MgTi3C2N2 (R-3m), double counting: fixed, bands: pbesol, kelvin: 600 | PBEsol+DMFT at 600 K with a fixed double counting, paramagnetic | paramagnet's gap by DMFT: 0.0 eV | mass enhancement by DMFT: 1.05 | electronic heat capacity coefficient γ by DMFT, per formula unit: 2.6 mJ/(mol K²) | paramagnet's largest lasting local moment along one axis by DMFT: 0.03 μB | largest instantaneous local moment along one axis by DMFT: 1.48 μB
NdZnAsO (P4/nmm), valence-band holes | r2SCAN + SOC (remark: The undoped crystal's own electrons and holes change the coefficient by 10 μV/K or more up to 10¹⁸ per cm³ at 900 K, and the second set's often at heavier doping and lower temperature too. Those values hang on the gap, and on giving electrons and holes the same relaxation time. r2SCAN usually makes a gap too narrow. In the DFT code and without spin-orbit coupling, HSE06 gives these bands a gap of 1.61 eV) | Seebeck coefficient at 600 K (doping 1e+18 per cm³): 615 μV/K | Seebeck coefficient at 600 K (doping 1e+19 per cm³): 419 μV/K | Seebeck coefficient at 600 K (doping 1e+20 per cm³): 237 μV/K | Seebeck coefficient at 600 K (doping 1e+21 per cm³): 86 μV/K
Mg3PdPt (Cmcm) | r²SCAN | states at the Fermi level per eV per atom of its element (Pd 4d): 0.16 | states at the Fermi level per eV per atom of its element (Pt 5d): 0.20
Mg2In8Sn (P4/mmm) | r²SCAN | formation energy: -0.03 eV per atom
double perovskite Ca2MnWO6 | r2SCAN+U | rms displacement along one axis at 298 K (Ca): 0.086 Å | rms displacement along one axis at 298 K (Mn): 0.075 Å | rms displacement along one axis at 298 K (W): 0.059 Å | rms displacement along one axis at 298 K (O): 0.086 Å
InF3 (indium trifluoride) (R-3c), (0001) surface plane, a half layer of F termination above In | r²SCAN | filled surface states above valence top: 1.35 eV | tensile surface stress averaged over directions: 0.6 N/m
ZrIr2Ni (P4/mmm) | r2SCAN+rVV10 | formation energy: -0.66 eV per atom
K2TbYSe4 (P2/m) | r2SCAN+rVV10 shifted to the HSE06 gap | refractive index at 589 nm (perpendicular to the ab plane): 2.31 | refractive index at 589 nm (along a): 2.47 | refractive index at 589 nm (along b): 2.47
La2VTe4 (Imma) | r2SCAN+rVV10 | volume: 33.3 Å³ per atom
LaRhPtAs2 (P4/nmm) | r²SCAN | field gradient Vzz (La): 0.91 ×10²¹ V/m² | field gradient's asymmetry (La): 0.00 | quadrupole coupling size (La): 4.51 MHz | highest NQR line (La): 0.967 MHz | field gradient Vzz (Rh): -6.91 ×10²¹ V/m² | field gradient's asymmetry (Rh): 0.00
YSc2Mg2 (Cmcm) | r²SCAN | elastic constant (C44): 5.3 GPa | elastic constant (C55): 45.8 GPa | elastic constant (C66): 45.1 GPa
SrCuSb (P63/mmc) | r2SCAN+rVV10 | nearest neighbours (Cu–Sb): 2.59 Å | nearest neighbours (Sr–Cu): 3.40 Å